{"compound": "Zr2Ni2AlSb", "space_group": "I-42d, no. 122", "system": "evaluated at temperature T = 600 K", "method": "r2SCAN", "lattice contribution to the thermal conductivity parallel to a [W/mK]": 6.1, "κ_L along b [W/mK]": 6.1, "lattice thermal conductivity κ_l in the c direction [W/mK]": 5.6}
{"compound": "Y2SiS", "space_group": "R-3m, no. 166", "method": "HSEsol", "elastic constant C13 [GPa]": 53.37, "elastic constant C33 [GPa]": 136.4, "elastic constant C44 [GPa]": 71.41, "polycrystalline Poisson's ratio ν (Hill average)": 0.248, "longitudinal wave velocity of the polycrystalline aggregate [km/s]": 5.678, "transverse acoustic velocity v_T in polycrystalline form [km/s]": 3.287}
{"compound": "Na2SeS", "space_group": "P-6m2", "method": "r²SCAN shifted to the HSE06 gap", "ordinary index n_o at 589 nm (E ⊥ c)": 1.97, "real part of the refractive index for E ∥ c at 589 nm": 2.67}
{"compound": "YScO3", "space_group": "Ibca", "system": "Mg on Sc's site, site 8b at 0.25 0.25 0.25", "method": "r²SCAN with HSE06 band edges", "zero-phonon line energy E_ZPL for capture of an electron by the defect with charge 0 [eV]": 4.60, "Franck-Condon shift d_FC for capture of an electron by a center of charge 0 [eV]": 1.15, "mean phonon energy of the q → q − 1 electron-capture transition with q = 0 [meV]": 55, "Huang–Rhys factor S (lower bound, electron capture, q = 0)": 21.1, "configuration-coordinate crossing-point barrier for electron capture by the 0 charge state [eV]": 2.58, "photoluminescence peak energy for radiative recombination of a conduction-band electron with the defect in charge state 0 [eV]": 3.45}